First-principles data

G₀W₀@r2SCAN gives KMgI3 [Pnma] a calculated G0W0 direct quasiparticle gap of 5.39 eV.